Crystal, Theory, Remark, Result
amorphous niobium bismuth oxide (Bi/(Nb+Bi) = 0.29), r2SCAN+rVV10, a learned potential made the glass; this method failed its lab check; its conductivities tend to be low, thermal conductivity at 100 K from Allen-Feldman theory 0.332 W/(m·K); thermal conductivity at 150 K from Allen-Feldman theory 0.450 W/(m·K); thermal conductivity at 200 K from Allen-Feldman theory 0.534 W/(m·K); thermal conductivity at 250 K from Allen-Feldman theory 0.596 W/(m·K); thermal conductivity at 400 K from Allen-Feldman theory 0.700 W/(m·K); thermal conductivity at 500 K from Allen-Feldman theory 0.733 W/(m·K)
"amorphous zinc magnesium aluminum oxide (Mg/(Zn+Mg+Al) = 0.27, Al/(Zn+Mg+Al) = 0.19)", r2SCAN+rVV10, a learned potential made the glass; this method failed its lab check; its conductivities tend to be low, thermal conductivity at 100 K from Allen-Feldman theory 0.464 W/(m·K); thermal conductivity at 150 K from Allen-Feldman theory 0.635 W/(m·K); thermal conductivity at 200 K from Allen-Feldman theory 0.754 W/(m·K); thermal conductivity at 250 K from Allen-Feldman theory 0.836 W/(m·K); thermal conductivity at 400 K from Allen-Feldman theory 0.963 W/(m·K); thermal conductivity at 500 K from Allen-Feldman theory 1.00 W/(m·K)
"a-Si:H (28 at.% H, ρ = 2.260 g/cm³)", r2SCAN+rVV10, a learned potential made the glass; this method failed its lab check; its conductivities tend to be low, thermal conductivity at 100 K from Allen-Feldman theory 0.368 W/(m·K); thermal conductivity at 150 K from Allen-Feldman theory 0.475 W/(m·K); thermal conductivity at 200 K from Allen-Feldman theory 0.540 W/(m·K); thermal conductivity at 250 K from Allen-Feldman theory 0.582 W/(m·K); thermal conductivity at 400 K from Allen-Feldman theory 0.641 W/(m·K); thermal conductivity at 500 K from Allen-Feldman theory 0.658 W/(m·K)
"amorphous zinc silicon tin oxide (Si/(Zn+Si+Sn) = 0.22, Sn/(Zn+Si+Sn) = 0.21)", r2SCAN+rVV10, a learned potential made the glass; this method failed its lab check; its conductivities tend to be low, thermal conductivity at 600 K from Allen-Feldman theory 0.809 W/(m·K)
"a-S-Ge (38 at.% Ge, balance S)", r2SCAN+rVV10, a learned potential made the glass; this method failed its lab check; its conductivities tend to be low, thermal conductivity at 600 K from Allen-Feldman theory 0.238 W/(m·K)
amorphous zirconium titanium oxide (Zr0.51Ti0.49O2), r2SCAN+rVV10, a learned potential made the glass; this method failed its lab check; its conductivities tend to be low, thermal conductivity at 100 K from Allen-Feldman theory 0.498 W/(m·K); thermal conductivity at 150 K from Allen-Feldman theory 0.730 W/(m·K); thermal conductivity at 200 K from Allen-Feldman theory 0.901 W/(m·K); thermal conductivity at 250 K from Allen-Feldman theory 1.02 W/(m·K); thermal conductivity at 400 K from Allen-Feldman theory 1.22 W/(m·K); thermal conductivity at 500 K from Allen-Feldman theory 1.28 W/(m·K)
"a-SiZrLaON (24.8 at.% Si, 7.1 at.% Zr, 5.6 at.% La, 43.1 at.% O and 19.4 at.% N)", r2SCAN+rVV10, a learned potential made the glass; this method failed its lab check; its conductivities tend to be low, thermal conductivity at 100 K from Allen-Feldman theory 0.371 W/(m·K); thermal conductivity at 150 K from Allen-Feldman theory 0.526 W/(m·K); thermal conductivity at 200 K from Allen-Feldman theory 0.640 W/(m·K); thermal conductivity at 250 K from Allen-Feldman theory 0.724 W/(m·K); thermal conductivity at 400 K from Allen-Feldman theory 0.874 W/(m·K); thermal conductivity at 500 K from Allen-Feldman theory 0.927 W/(m·K)
amorphous aluminum lanthanum oxide (Al0.62La0.38O1.5), r2SCAN+rVV10, a learned potential made the glass; this method failed its lab check; its conductivities tend to be low, thermal conductivity at 600 K from Allen-Feldman theory 1.01 W/(m·K)
"amorphous hafnium tantalum zirconium oxide (Ta/(Hf+Ta+Zr) = 0.17, Zr/(Hf+Ta+Zr) = 0.17)", r2SCAN+rVV10, a learned potential made the glass; this method failed its lab check; its conductivities tend to be low, thermal conductivity at 600 K from Allen-Feldman theory 0.975 W/(m·K)
amorphous aluminum yttrium oxide (Al0.69Y0.31O1.5), r2SCAN+rVV10, a learned potential made the glass; this method failed its lab check; its conductivities tend to be low, thermal conductivity at 100 K from Allen-Feldman theory 0.475 W/(m·K); thermal conductivity at 150 K from Allen-Feldman theory 0.700 W/(m·K); thermal conductivity at 200 K from Allen-Feldman theory 0.866 W/(m·K); thermal conductivity at 250 K from Allen-Feldman theory 0.988 W/(m·K); thermal conductivity at 400 K from Allen-Feldman theory 1.19 W/(m·K); thermal conductivity at 500 K from Allen-Feldman theory 1.26 W/(m·K)
"a-SiZrON (28.9 at.% Si, 8.1 at.% Zr, 40.9 at.% O and 22 at.% N)", r2SCAN+rVV10, a learned potential made the glass; this method failed its lab check; its conductivities tend to be low, thermal conductivity at 600 K from Allen-Feldman theory 1.06 W/(m·K)
amorphous indium aluminum oxide (In0.62Al0.38O1.5), r2SCAN+rVV10, a learned potential made the glass; this method failed its lab check; its conductivities tend to be low, thermal conductivity at 600 K from Allen-Feldman theory 0.912 W/(m·K)